Within r2SCAN, a Hf5Si3 contact to Si(110), with interfacial Ti is found to have an interfacial energy σ of 0.37 J/m^2.

Within r2SCAN+rVV10, a small electron polaron in ScPSe3S in No. 2 (remark: no self-trapped carrier was found) is found to have a stabilisation energy of the self-trapped state of 0.00 eV.

Ga2NAs in No. 160 (under biaxial strain of +1.6% in the (0001) plane) was studied in r2SCAN, where its lattice strain perpendicular to the (0001) planes equals -0.800 %.

CsSbBr6 in No. 12 was studied in HSE06, where its calculated minimum direct band gap equals 1.68 eV, its calculated energy gap including spin-orbit interaction equals 1.56 eV and its calculated minimum direct band gap with spin-orbit coupling equals 1.65 eV.

Within r2SCAN, In3PAs2 in P-3m1 is found to have a cell length a of 3.968 Å, a cell length c of 9.773 Å, a ρ_calc of 6.545 g/cm³, a mean nearest-neighbor separation of 2.793 Å and a shortest interatomic distance of 2.762 Å.

Within HSE06, the rubidium europium molybdenum oxide RbEuMo2O8 in No. 126 is found to have a calculated band gap Eg of 3.10 eV.

Within r2SCAN+rVV10 shifted to the HSE06 gap, the cesium promethium bismuth telluride Cs3PmBi2Te6 in No. 12 is found to have a refractive index at 589 nm normal to the ab plane of 3.18, a b-axis refractive index at 589 nm of 3.86 and a refractive index along the a axis at 589 nm of 3.87.

Within r2SCAN+rVV10, La4SbAs2Se in P2/m is found to have a density of states at the Fermi energy of 0.28 per eV per atom.

the sodium uranium iodide NaUI6 in No. 5 was studied in r2SCAN+U, where its ΔE to next VB (same spin) equals 0.03 eV.

Within PBEsol, Ruddlesden-Popper dibarium stannate (uniaxial strain ε = +2% along [110]) (remark: doubtful) is found to have a mh* (harmonic average over directions) of 1.766 m₀.

Within r2SCAN+rVV10 with HSE06 band edges, Nb(110)/BeO(10−10) (wurtzite type) is found to have an n-type SBH of 4.75 eV.

V3W(PO4)6 in P1 was studied in r2SCAN+U, where its hole effective mass at 2° from [110] equals 18 m₀ and its valence-band hole effective mass at an angle of 8° to the reciprocal axis c* equals 36 m₀.

BiSiTe3 in R-3 was studied in r2SCAN+rVV10, where its shear modulus μ equals 13.4 GPa, its E-modulus equals 33.8 GPa, its negative ratio of transverse to axial strain equals 0.26, its ρ_calc equals 6.12 g/cm³, its bulk modulus of elasticity equals 20.7 GPa and its universal anisotropy index (5G_V/GR + KV/KR − 6) equals 2.1.

Within r2SCAN+rVV10 with HSE06 band edges, hexagonal CaAgP(0001) on cubic BAs(111)B is found to have a hole barrier from CaAgP into BAs of 0.20 eV and an electron barrier from BAs into CaAgP of -1.41 eV.

Within r2SCAN, MnTi4Se8 in C2/m is found to have a magnetic moment of 0.24 Bohr magnetons per atom.

Substitutional strontium on the yttrium site in amorphous Y40O60 (at.%) was studied in HSE06 (remark: this method missed its lab check; a learned potential made the glass), where its std. dev. over sites, vertical level vs. VBM, 0 → -1 equals 0.58 eV.

Substitutional phosphorus on the sulfur site in sodium erbium sulfide NaErS2 in No. 166 (at the allowed chemical potentials that minimize its formation energy) was studied in r2SCAN with HSE06 band edges, where its ΔHf (EF = E_VBM + Eg/2) equals 1.20 eV.

Within r2SCAN+U, the strontium titanium molybdenum oxide Sr2TiMoO6 in No. 14 is found to have a Vzz(Sr) of -1.81 ×10²¹ V/m², an asymmetry parameter η of the Sr EFG tensor of 0.23, an abs(CQ) for Sr of 13.4 MHz, a highest NQR transition frequency for Sr of 2.22 MHz, a Vzz(Ti) of -3.15 ×10²¹ V/m² and an asymmetry parameter η of the Ti EFG tensor of 0.34.

Within HSE06, KMoO2(PO4) in No. 70 is found to have a calculated minimum direct band gap of 4.38 eV and a calculated energy gap including spin-orbit interaction of 4.38 eV.

Within r2SCAN+rVV10, the rubidium strontium vanadium sulfide RbSrVS4 in No. 11 is found to have a valence-band separation Ev1 − Ev2 of 0.05 eV.

Within r2SCAN, the potassium mercury cadmium fluoride K2HgCdF6 in No. 14 is found to have a heat of formation of -2.44 eV atom⁻¹.

Within r2SCAN, the strontium calcium zinc germanide SrCaZnGe in No. 216 is found to have a σ_abs/V for a small spherical nanoparticle in water at λ = 400–700 nm of 20 μm²/μm³ and a σ_abs/V for a small spherical nanoparticle in water at λ = 700–1350 nm of 5.1 μm²/μm³.

Within r2SCAN, Li6Mg6In6Te17Se in P1 is found to have a heat of formation of -0.87 eV atom⁻¹.

Within r2SCAN, the zinc tantalum oxide Zn2Ta2O7 in No. 15 (remark: elastically unstable) is found to have an elastic tensor component C46 of -9.8 GPa.